Computed values

crystal	symmetry	theory	unit cell volume (Z = 1) [Å³]	volume per atom [Å³]
AlB2-type ZrB2	P6/mmm	SevenNet-0 (machine-learned potential)	31.07	10.36